Simulation summary

Compound & Space group & Theory & rms vibrational amplitude of samarium along a single axis at T = 298 K [Å] & rms vibrational amplitude of palladium along a single axis at T = 298 K [Å] & rms vibrational amplitude of germanium along a single axis at T = 298 K [Å] \\
\hline
Pd2SmGe2 & No. 139 & r2SCAN & 0.087 & 0.099 & 0.091 \\